DFT results

Task: estimate the DFT (r2SCAN) result for ReCuBa<sub>2</sub>N<sub>4</sub> in P2<sub>1</sub>/m.
Answer: net moment 0.00 μB/formula unit

Task: estimate the DFT (r2SCAN) result for PdLu<sub>2</sub> in I4/mmm.
Answer: net moment 0.00 μB/formula unit